DFT results

ZnSnF₆ (zinc hexafluorostannate) in R3̄, #148, V(Zn) / r2SCAN with HSE06 band edges / zero-phonon line for electron capture in charge state -1: 3.38 eV / Franck–Condon relaxation energy on electron trapping by the -1 charge state: 2.02 eV / avg. phonon energy (e⁻ capture at q = -1): 42 meV / lower-bound estimate of the Huang–Rhys parameter S for electron trapping in charge state -1: 47.7 / classical electron capture barrier ΔEb (initial charge -1): 0.23 eV / emission peak energy for radiative electron capture in charge state -1: 1.36 eV
HgBeS2 in Pna21, Eu on Hg's site / r2SCAN with HSE06 band edges / zero-phonon line for electron capture in charge state +1: 1.69 eV / Franck–Condon relaxation energy on electron trapping by the +1 charge state: 0.16 eV / emission peak energy for radiative electron capture in charge state +1: 1.53 eV / full width at half maximum of the emission band at 300 K for electron capture at charge +1: 0.21 eV
ZnCu₂GeSe₂S₂ in Pmn2₁, #31, Sb(Ge) / r2SCAN with HSE06 band edges / zero-phonon line for electron capture in charge state +1: 0.84 eV / Franck–Condon relaxation energy on electron trapping by the +1 charge state: 0.22 eV / avg. phonon energy (e⁻ capture at q = +1): 32 meV / lower-bound estimate of the Huang–Rhys parameter S for electron trapping in charge state +1: 6.8 / classical electron capture barrier ΔEb (initial charge +1): 0.45 eV / emission peak energy for radiative electron capture in charge state +1: 0.62 eV
Ta₄Co₅As₅ (tantalum cobalt arsenide) in I4̄, #82, O(As), Wyckoff position 2c at (0, 0.5, 0.25) / r2SCAN with HSE06 band edges / zero-phonon line for electron capture in charge state 0: 0.96 eV / Franck–Condon relaxation energy on electron trapping by the 0 charge state: 0.45 eV / emission peak energy for radiative electron capture in charge state 0: 0.51 eV / full width at half maximum of the emission band at 300 K for electron capture at charge 0: 0.36 eV
Al₃AgAs₂Te₂ in P4̄m2, #115, Te(Al), 2f site at (0.5, 0.5, 0.28) / r2SCAN+rVV10 with HSE06 band edges / zero-phonon line for electron capture in charge state 0: 1.09 eV / Franck–Condon relaxation energy on electron trapping by the 0 charge state: 0.65 eV / avg. phonon energy (e⁻ capture at q = 0): 16 meV / classical electron capture barrier ΔEb (initial charge 0): 0.08 eV / emission peak energy for radiative electron capture in charge state 0: 0.44 eV / full width at half maximum of the emission band at 300 K for electron capture at charge 0: 0.44 eV
triclinic magnesium pyrovanadate, Si(V), 2i site at (0.36, 0.29, 0.86) / r2SCAN with HSE06 band edges / zero-phonon line for electron capture in charge state 0: 2.56 eV / Franck–Condon relaxation energy on electron trapping by the 0 charge state: 1.05 eV / avg. phonon energy (e⁻ capture at q = 0): 66 meV / lower-bound estimate of the Huang–Rhys parameter S for electron trapping in charge state 0: 15.9 / classical electron capture barrier ΔEb (initial charge 0): 0.53 eV / emission peak energy for radiative electron capture in charge state 0: 1.50 eV
Cs₂RbInP₂ (cesium rubidium indium phosphide) in Ibam, #72, Pᵢ / r2SCAN+rVV10 with HSE06 band edges / zero-phonon line for electron capture in charge state +1: 1.18 eV / Franck–Condon relaxation energy on electron trapping by the +1 charge state: 1.55 eV
Li4Ca2MgSi2N6 in C2/m, N vacancy, site 8j at 0.18 0.14 0.25 / r2SCAN with HSE06 band edges (remark: further charges may be stable) / zero-phonon line for electron capture in charge state +2: 3.59 eV / Franck–Condon relaxation energy on electron trapping by the +2 charge state: 0.96 eV / avg. phonon energy (e⁻ capture at q = +2): 64 meV / lower-bound estimate of the Huang–Rhys parameter S for electron trapping in charge state +2: 15.0 / classical electron capture barrier ΔEb (initial charge +2): 1.79 eV / emission peak energy for radiative electron capture in charge state +2: 2.63 eV
CsTa₃O₁₂Se₂ in P3̄m1, #164, Mo(Ta), Wyckoff 2d, x = 1/3, y = 2/3, z = 0.3 / r2SCAN with HSE06 band edges (remark: further charges may be stable) / zero-phonon transition energy for hole capture by the q = -2 defect: 3.01 eV / lattice relaxation energy for hole capture by the -2 charge state: 0.54 eV / avg. phonon energy (h⁺ capture at q = -2): 86 meV / PL peak position for radiative hole capture by the -2 charge state: 2.48 eV
Ca₂Al₂Sn₂O₉ (calcium aluminum tin oxide) in Pbcn, #60, Cr(Sn) / r2SCAN with HSE06 band edges / zero-phonon transition energy for hole capture by the q = -1 defect: 2.92 eV / lattice relaxation energy for hole capture by the -1 charge state: 1.01 eV / avg. phonon energy (h⁺ capture at q = -1): 72 meV / Huang–Rhys factor S (lower bound, hole capture, q = -1): 14.1 / classical energy barrier for hole capture by multiphonon emission at charge -1: 0.91 eV / PL peak position for radiative hole capture by the -1 charge state: 1.91 eV
Al₂CS in I4̄2d, #122, Mg(Al) / r2SCAN with HSE06 band edges (remark: further charges may be stable) / zero-phonon line for electron capture in charge state 0: 1.43 eV / Franck–Condon relaxation energy on electron trapping by the 0 charge state: 0.27 eV / avg. phonon energy (e⁻ capture at q = 0): 57 meV / emission peak energy for radiative electron capture in charge state 0: 1.16 eV
clinopyroxene MgGeO3 in C2/c, interstitial Mg / r2SCAN with HSE06 band edges (remark: further charges may be stable) / zero-phonon transition energy for hole capture by the q = 0 defect: 2.70 eV / lattice relaxation energy for hole capture by the 0 charge state: 1.32 eV / avg. phonon energy (h⁺ capture at q = 0): 66 meV / Huang–Rhys factor S (lower bound, hole capture, q = 0): 20.0 / classical energy barrier for hole capture by multiphonon emission at charge 0: 0.37 eV / PL peak position for radiative hole capture by the 0 charge state: 1.39 eV